{"formula": "Ca₂La₂MgTi₃O₁₂", "sg": "P1, no. 1", "xc": "DFT-r2SCAN", "electron DOS effective mass [m₀]": 2.0, "effective conduction band density of states (300 K) [per cm³]": 7.3e+19, "energy separation to the next conduction band [eV]": 0.41, "effective mass of a hole (m*_h) [m₀]": 3.1, "hole density-of-states effective mass [m₀]": 3.7, "N_v at 300 K [per cm³]": 1.8e+20}
{"formula": "Mg2WB6", "sg": "P6/mmm", "xc": "DFT-r2SCAN", "absorption cross section per unit volume of a small sphere in water from 400 to 700 nm [μm²/μm³]": 11, "absorption cross section per unit volume of a small sphere in water from 700 to 1350 nm [μm²/μm³]": 6.5}
{"formula": "rock-salt PbTe", "sg": "Fm3̄m, no. 225", "xc": "rev-vdW-DF2", "calculated min. direct gap [eV]": 0.77, "measured": "smallest direct gap = 0.32 eV (rocksalt, 300 K, direct)"}
{"formula": "AgTeF₆(0 0 1) surface", "sg": "Fm3̄m, no. 225", "case": "d_slab = 8.6 Å", "xc": "DFT-r2SCAN", "average nearest-neighbour interatomic distance [Å]": 2.013, "distance between the top and bottom atomic planes of the slab [Å]": 8.231, "shortest interatomic distance d_min [Å]": 1.901}
{"formula": "monoclinic CoAs₂", "xc": "HSE06+SOC", "σ/τ in the direction of maximum conductivity at zero doping and T = 300 K [×10¹⁸ per Ω m s]": 0.016, "σ/τ in the direction of maximum conductivity at zero doping and T = 600 K [×10¹⁸ per Ω m s]": 0.89, "σ/τ in the direction of maximum conductivity at zero doping and T = 900 K [×10¹⁸ per Ω m s]": 4.7, "undoped electrical conductivity normalised by relaxation time τ (second principal axis, 300 K) [×10¹⁸ per Ω m s]": 0.0082, "undoped electrical conductivity normalised by relaxation time τ (second principal axis, 600 K) [×10¹⁸ per Ω m s]": 0.42, "undoped electrical conductivity normalised by relaxation time τ (second principal axis, 900 K) [×10¹⁸ per Ω m s]": 2.2}
{"formula": "Mo₁₅N₁₆", "sg": "Cm, no. 8", "xc": "DFT-r2SCAN", "Mo 4d partial density of states at the Fermi level per eV per Mo atom": 0.49, "N 2p partial density of states at the Fermi level per eV per N atom": 0.11}
{"formula": "Ta₃Si", "sg": "P4₂/n, no. 86", "case": "B interstitial defect (Bᵢ)", "xc": "DFT-r2SCAN", "binding energy for single-B insertion [eV]": -0.18, "effective volume of one added boron atom [Å3]": 6.1, "ΔM_tot of the cell on adding one B atom [μB]": 0.00}
{"formula": "m-HfO₂", "case": "Nb–Y complex (NbHf–YHf)", "xc": "DFT-r2SCAN", "binding energy of the complex for (Nb_Hf–Y_Hf)⁰ from Nb_Hf⁺ + Y_Hf⁻ (positive = bound) [eV]": 0.33, "binding energy of the complex for (Nb_Hf–Y_Hf)⁻ from Nb_Hf⁰ + Y_Hf⁻ (positive = bound) [eV]": 0.08, "binding energy of the complex for (Nb_Hf–Y_Hf)²⁻ from Nb_Hf⁻ + Y_Hf⁻ (positive = bound) [eV]": -0.15}
{"formula": "Ce₃Th₂O₉", "sg": "Cm, no. 8", "xc": "DFT-HSE06", "magnitude of the largest Ce magnetic moment within atomic spheres [μB]": 0.81}
{"formula": "CsYHgSe₃", "sg": "Cmcm, no. 63", "case": "+1.5% axial strain in the [010] direction", "xc": "DFT-r2SCAN", "conduction-band effective mass [m₀]": 0.27}
{"formula": "Pd₄Cu₅As", "sg": "C2/m, no. 12", "xc": "DFT-r2SCAN", "reflectance at 450 nm [%]": 53, "reflectance at 550 nm [%]": 59, "reflectance at 633 nm [%]": 64, "reflectance at 650 nm [%]": 64}
{"formula": "WMo₄Si₃", "sg": "I4/mcm, no. 140", "xc": "DFT-r2SCAN", "L* (CIELAB colour)": 77, "a*": 2, "color parameter b*": -4, "chroma C*": 5}
{"formula": "La₃MnAl₃Sn₂", "sg": "P6̄2m, no. 189", "xc": "DFT-r2SCAN", "V/N [Å³ per atom]": 25.1}
{"formula": "Ca2TiSnSi2O10", "sg": "P-1", "case": "Ca vacancy", "xc": "r²SCAN with HSE06 band edges", "number of unpaired electrons in the +3 charge state": 1, "number of unpaired electrons in the +2 charge state": 0.00, "number of unpaired electrons in the +1 charge state": 1, "number of unpaired electrons in the 0 charge state": 0.00, "number of unpaired electrons in the -1 charge state": 1, "number of unpaired electrons in the -2 charge state": 0.00}
{"formula": "Ba3Pd8In", "sg": "R3m", "xc": "DFT-r2SCAN", "ΔE_f [eV/atom]": -0.56}
{"formula": "ReCl₆", "sg": "R3̄, no. 148", "xc": "r²SCAN+rVV10", "B/G": 1.71, "v_l [km s⁻¹]": 2.84, "transverse sound velocity [km s⁻¹]": 1.63, "Debye sound velocity v_D [km s⁻¹]": 1.81, "characteristic Debye temperature Θ [K]": 187, "minimum phonon thermal conductivity [W/mK]": 0.41}
{"formula": "Lu₂PN₂", "sg": "I4/mmm, no. 139", "xc": "DFT-HSE06", "V/N [Å³ per atom]": 15.8}
{"formula": "WMoRhAg", "sg": "Pmmm, no. 47", "xc": "DFT-r2SCAN", "lowest ω_opt(Γ) (< 0 if imaginary) [cm^-1]": 76.11}
{"formula": "HgCdTe₂", "sg": "P4̄m2, no. 115", "case": "Fe-for-Cd substitution (FeCd)", "xc": "r²SCAN+rVV10 with HSE06 band edges", "E(+/0) - E_VBM [eV]": 0.31, "E_CBM - E(+/0) [eV]": 0.41}
{"formula": "MgCoO₂", "sg": "Pmmm, no. 47", "xc": "DFT-PBEsol", "ΔE_f [eV/atom]": -1.73}
{"formula": "CuAu-ordered InGaP₂", "xc": "DFT-HSE06", "calculated E_g [eV]": 1.76, "measured": "InGaP2 (phase not stated): band gap = 1.86 eV (lattice-matched to GaAs; varies with ordering)"}
{"formula": "WNiPt", "sg": "Imm2", "xc": "DFT-r2SCAN", "L* (CIELAB colour)": 81, "a*": 1, "color parameter b*": 0.00, "chroma C*": 1}
{"formula": "Ir6In5B2", "sg": "P-62m", "xc": "DFT-r2SCAN", "density of states at the Fermi energy [per eV per atom]": 0.55}
{"formula": "TaNb₂Rh", "sg": "P4₂/mmc, no. 131", "xc": "DFT-r2SCAN", "electric field gradient V_zz at Ta [×10²¹ V/m²]": 15.3, "electric field gradient asymmetry η at the tantalum nucleus": 0.00, "magnitude of C_Q(Ta) [MHz]": 1170, "maximum tantalum nuclear quadrupole resonance (NQR) frequency [MHz]": 251, "electric field gradient V_zz at Nb [×10²¹ V/m²]": 10.4, "electric field gradient asymmetry η at the niobium nucleus": 0.24}
{"formula": "Sr2Pb3O8", "sg": "C2/m", "xc": "evGW@r²SCAN", "calculated smallest valence-to-conduction band gap at the same k-point [eV]": 3.171}
{"formula": "RuAsSe", "sg": "P2₁, no. 4", "xc": "r²SCAN with HSE06 band edges", "p-type Fermi-level pinning energy relative to the valence band maximum [eV]": 0.58, "n-type pinning energy below the conduction band minimum [eV]": 0.55}
{"formula": "SrGa₂S₄", "sg": "I422, no. 97", "xc": "DFT-r2SCAN", "remark": "without LO-TO splitting", "maximum zone-center phonon frequency (no LO-TO splitting) [cm^-1]": 402}
{"formula": "HfAgGa", "sg": "P6̄m2, no. 187", "xc": "DFT-HSE06", "bulk elastic modulus [GPa]": 123}
{"formula": "Cs₂LiAgBr₂Cl₂", "sg": "Pmm2, no. 25", "xc": "MACE-MPA-0 (machine-learned potential)", "remark": "doubtful: the cell and its end members may not have kept one structure", "alloy formation enthalpy from the P4mm parent compounds Cs₂LiAgBr₄ and Cs₂LiAgCl₄ [meV atom⁻¹]": 9.428}
{"formula": "AgVO3", "sg": "R-3", "xc": "DFT-r2SCAN", "electric field gradient V_zz at Ag [×10²¹ V/m²]": -1.70, "electric field gradient asymmetry η at the silver nucleus": 0.00, "electric field gradient V_zz at V [×10²¹ V/m²]": 3.64, "electric field gradient asymmetry η at the vanadium nucleus": 0.00, "magnitude of C_Q(V) [MHz]": 4.57, "maximum vanadium nuclear quadrupole resonance (NQR) frequency [MHz]": 0.980}
{"formula": "Nd(HSeO₃)(SeO₃)·2H₂O", "sg": "P2₁2₁2₁, no. 19", "xc": "r²SCAN+rVV10", "effective mass of holes in the c direction [m₀]": 5.6, "a-axis hole mass m_h,a [m₀]": 6.4, "b-axis hole mass m_h,b [m₀]": 7.8}
{"formula": "Ba3(Te2O5)(TeO3)Br2", "sg": "Pnma", "xc": "r²SCAN shifted to the HSE06 gap", "long-wavelength refractive index": 1.91, "high-frequency dielectric constant": 3.65, "index of refraction n for 589 nm light": 1.96, "double refraction at long wavelengths": 0.053, "Δn(589 nm)": 0.058, "Abbe no.": 27}